crystal & space group & functional & ΔE_ads of undissociated N2 at the RPBE level [eV] \\
\hline
hexagonal LaOsSiH2(0001) surface & P6_3/mmc & RPBE & -0.22 \\